Ba<sub>2</sub>IrPdIn<sub>4</sub> (No. 38) by DFT-r2SCAN → colour CIELAB (L*) 75, colour CIELAB (a*) 4, colour CIELAB (b*) 1, colour CIELAB (C*) 4
Heusler Cu<sub>2</sub>ZrIn by DFT-r2SCAN → colour CIELAB (L*) 71, colour CIELAB (a*) 9, colour CIELAB (b*) 1, colour CIELAB (C*) 9
SrCuAs2 (I4/mmm) by DFT-r2SCAN → colour CIELAB (L*) 78, colour CIELAB (a*) 11, colour CIELAB (b*) 23, colour CIELAB (C*) 25
Sc<sub>6</sub>IrSb<sub>2</sub> (No. 189) by DFT-r2SCAN → colour CIELAB (L*) 67, colour CIELAB (a*) 6, colour CIELAB (b*) 1, colour CIELAB (C*) 7
TlMo<sub>3</sub>Se<sub>3</sub> (No. 176) by DFT-r2SCAN → colour CIELAB (L*) 72, colour CIELAB (a*) -4, colour CIELAB (b*) 0.00, colour CIELAB (C*) 4
Pd<sub>2</sub>Zn (No. 164) by DFT-r2SCAN → colour CIELAB (L*) 80, colour CIELAB (a*) 1, colour CIELAB (b*) 1, colour CIELAB (C*) 2
ThTe (Pm-3m) by r2SCAN+rVV10 → colour CIELAB (L*) 67, colour CIELAB (a*) 2, colour CIELAB (b*) 14, colour CIELAB (C*) 14
Ca<sub>5</sub>Pd<sub>4</sub>In (No. 123) by DFT-r2SCAN → colour CIELAB (L*) 84, colour CIELAB (a*) 0.00, colour CIELAB (b*) 13, colour CIELAB (C*) 13
La<sub>3</sub>Ni<sub>2</sub>Rh<sub>7</sub> (No. 166) by DFT-r2SCAN → colour CIELAB (L*) 82, colour CIELAB (a*) 2, colour CIELAB (b*) 4, colour CIELAB (C*) 4
MgPd6Ag5 (Cmmm) by DFT-r2SCAN → colour CIELAB (L*) 79, colour CIELAB (a*) 0.00, colour CIELAB (b*) 5, colour CIELAB (C*) 5
Sr<sub>2</sub>MgZn<sub>3</sub>Ge<sub>4</sub> (No. 115) by DFT-r2SCAN → colour CIELAB (L*) 72, colour CIELAB (a*) 0.00, colour CIELAB (b*) -8, colour CIELAB (C*) 8
SrLaPt2As2 (P-3m1) by DFT-r2SCAN → colour CIELAB (L*) 67, colour CIELAB (a*) 6, colour CIELAB (b*) 7, colour CIELAB (C*) 9
TbAuIn (P-62m) by DFT-r2SCAN → colour CIELAB (L*) 79, colour CIELAB (a*) 2, colour CIELAB (b*) 7, colour CIELAB (C*) 7
Sr<sub>3</sub>Ca<sub>12</sub>Mg (No. 123) by DFT-r2SCAN → colour CIELAB (L*) 90, colour CIELAB (a*) -2, colour CIELAB (b*) 10, colour CIELAB (C*) 10
Sc<sub>8</sub>Se (No. 189) by DFT-r2SCAN → colour CIELAB (L*) 79, colour CIELAB (a*) -4, colour CIELAB (b*) 6, colour CIELAB (C*) 8
Ba<sub>3</sub>SnSb<sub>2</sub>O<sub>9</sub> (No. 164) by DFT-r2SCAN → colour CIELAB (L*) 30, colour CIELAB (a*) 18, colour CIELAB (b*) 10, colour CIELAB (C*) 20
LaAg<sub>4</sub>Ga<sub>2</sub> (No. 65) by DFT-r2SCAN → colour CIELAB (L*) 83, colour CIELAB (a*) -2, colour CIELAB (b*) 6, colour CIELAB (C*) 7
CaAu<sub>4</sub>In (No. 65) by DFT-r2SCAN → colour CIELAB (L*) 86, colour CIELAB (a*) 0.00, colour CIELAB (b*) 2, colour CIELAB (C*) 2
Ti2IrPt (P4/mmm) by DFT-r2SCAN → colour CIELAB (L*) 78, colour CIELAB (a*) 1, colour CIELAB (b*) 0.00, colour CIELAB (C*) 1
Ti<sub>3</sub>SnB (No. 194) by DFT-r2SCAN → colour CIELAB (L*) 71, colour CIELAB (a*) 5, colour CIELAB (b*) -9, colour CIELAB (C*) 10
LaAcTh<sub>2</sub>Sb<sub>4</sub> (No. 10) by r2SCAN+rVV10 → colour CIELAB (L*) 67, colour CIELAB (a*) -2, colour CIELAB (b*) -4, colour CIELAB (C*) 5
CrRh<sub>2</sub>Zn (No. 123) by DFT-r2SCAN → colour CIELAB (L*) 83, colour CIELAB (a*) -1, colour CIELAB (b*) 5, colour CIELAB (C*) 5
Y<sub>2</sub>Mg<sub>3</sub>Ni<sub>2</sub> (No. 12) by DFT-r2SCAN → colour CIELAB (L*) 79, colour CIELAB (a*) 4, colour CIELAB (b*) -2, colour CIELAB (C*) 5
Mg<sub>4</sub>Ag<sub>3</sub>Au<sub>2</sub> (No. 12) by DFT-r2SCAN → colour CIELAB (L*) 90, colour CIELAB (a*) 1, colour CIELAB (b*) 1, colour CIELAB (C*) 1
ZrTiNb<sub>4</sub> (No. 10) by DFT-r2SCAN → colour CIELAB (L*) 81, colour CIELAB (a*) 3, colour CIELAB (b*) 4, colour CIELAB (C*) 5
CaMg2 (P63/mmc) by DFT-r2SCAN → colour CIELAB (L*) 90, colour CIELAB (a*) 4, colour CIELAB (b*) 6, colour CIELAB (C*) 7
CaCuSn<sub>2</sub> (No. 71) by DFT-r2SCAN → colour CIELAB (L*) 79, colour CIELAB (a*) 2, colour CIELAB (b*) 1, colour CIELAB (C*) 2
CoPt3 (R-3m) by DFT-r2SCAN → colour CIELAB (L*) 87, colour CIELAB (a*) 2, colour CIELAB (b*) 3, colour CIELAB (C*) 4
La<sub>2</sub>Rh<sub>3</sub>AgSn<sub>4</sub> (No. 115) by DFT-r2SCAN → colour CIELAB (L*) 74, colour CIELAB (a*) -4, colour CIELAB (b*) 10, colour CIELAB (C*) 11
Rh<sub>4</sub>Zn<sub>2</sub>AlSn (No. 123) by DFT-r2SCAN → colour CIELAB (L*) 77, colour CIELAB (a*) -3, colour CIELAB (b*) 3, colour CIELAB (C*) 4
SrVP (No. 129) by r2SCAN+rVV10 → colour CIELAB (L*) 69, colour CIELAB (a*) 4, colour CIELAB (b*) 3, colour CIELAB (C*) 5
ScTi<sub>2</sub>Mo (No. 123) by DFT-r2SCAN → colour CIELAB (L*) 78, colour CIELAB (a*) -2, colour CIELAB (b*) 1, colour CIELAB (C*) 2